Computed values

Task: estimate the HSE06 result for Re incorporated on the In site (ReIn) in a-In–Ga–Zn–O (14.3 at.% In, 14.3 at.% Ga, 14.3 at.% Zn and 57.1 at.% O) (mean over sites) (remark: this method failed its lab check; a learned potential made the glass).
Answer: effective correlation energy U (charge +2) 0.83 eV

Q: What does r2SCAN give for the interface between CoSi and Cd2SeTe (110)?
A: The interface energy is 1.84 J/m².

Q: What does r2SCAN give for copper gallium telluride (CuGa2Te4) (space group P-42m, No. 111)?
A: The volume is 30 Å³/atom.

Q: What does mBEEF give for MoWAl10 (space group P321) (2 + 2 superlattice)?
A: The density of states within about 0.4 eV of the Fermi level is 0.180 states/eV per atom.

Task: estimate the r2SCAN+rVV10 with HSE06 band edges result for TiO2 (100) (P4_2/mnm) on a PbSe (100) (Fm-3m) substrate.
Answer: valence offset (film less substrate) -3.07 eV

Q: What does r2SCAN+rVV10 give for the Sc-Co-Al compound ScCoAl5 (space group P4/mmm, No. 123) (remark: doubtful: it includes the strain energy of another functional's geometry)?
A: The energy of formation is -0.5 eV/atom.

Task: estimate the r2SCAN+U result for iron indium aluminum oxide (FeIn2AlO6) (space group R3, No. 146).
Answer: rms displacement at 298 K (Fe, c) 0.066 Å, rms displacement at 298 K (Fe, perpendicular to c) 0.062 Å, rms displacement at 298 K (In, c) 0.067 Å, rms displacement at 298 K (In, perpendicular to c) 0.059 Å, rms displacement at 298 K (Al, c) 0.065 Å and rms displacement at 298 K (Al, perpendicular to c) 0.061 Å

Task: estimate the r2SCAN+rVV10 result for La4SnSb2Te (space group I-4m2).
Answer: states at the Fermi level per eV per atom of its element (La 5d) 0.17, states at the Fermi level per eV per atom of its element (La 4f) 0.031, states at the Fermi level per eV per atom of its element (Sn 5s) 0.001, states at the Fermi level per eV per atom of its element (Sn 5p) 0.32, states at the Fermi level per eV per atom of its element (Sb 5s) 0.001 and states at the Fermi level per eV per atom of its element (Sb 5p) 0.071

Task: estimate the r2SCAN result for strontium palladium copper silicide (Sr2Pd3CuSi2) (space group P3m1, No. 156).
Answer: interband ε2 (3 eV) 5.2 and interband ε2 (5 eV) 5.9

Task: estimate the r2SCAN result for magnesium zinc nitride (MgZn2N2) (space group P-3m1, No. 164).
Answer: electron Frohlich coupling 0.515, electron polaron binding 31 meV, electron polaron mass 0.12 m_e, hole polaron binding 90 meV and mean longitudinal polar phonon 60 meV

Task: estimate the r2SCAN result for hexagonal WC (at 300 K).
Answer: frequency below which heat is carried (50%) 159 cm-1 and frequency below which heat is carried (90%) 223 cm-1

Q: What does r2SCAN give for the Sr-Ca-Zn compound SrCa3Zn8 (space group P3m1, No. 156)?
A: The nearest neighbours (Zn–Zn) is 2.69 Å, the nearest neighbours (Ca–Zn) is 3.13 Å and the nearest neighbours (Sr–Zn) is 3.22 Å.

Q: What does r2SCAN+U give for manganese niobium oxide (Mn4Nb2O9) (space group P-3c1, No. 165) (at 300 K)?
A: The median free path (heat carriers) is 27 nm, the median speed (heat carriers) is 3.1 km/s and the median lifetime (heat carriers) is 6.0 ps.

Task: estimate the r2SCAN result for Zr2FeAu (space group P4/mmm).
Answer: interband ε2 (0.5 eV) 79, interband ε2 (0.75 eV) 55, interband ε2 (1 eV) 31, interband ε2 (1.25 eV) 26, interband ε2 (1.5 eV) 19 and interband ε2 (2 eV) 16

Task: estimate the r2SCAN result for the Sc-Ni-Sn compound Sc2NiSn6 (space group Cmmm, No. 65).
Answer: resistivity times mean free path along worst axis 39.1 ×10⁻¹⁶ Ω m²

Task: estimate the r2SCAN+rVV10 result for the (010) surface plane of mercury zinc telluride (HgZn2Te3) (space group Cc, No. 9) (terminated by HgZnTe2 over Te).
Answer: outer atoms move out from slab middle (Te) 0.21 Å, outer atoms move out from slab middle (Hg) -0.55 Å and outer atoms move out from slab middle (Zn) -0.60 Å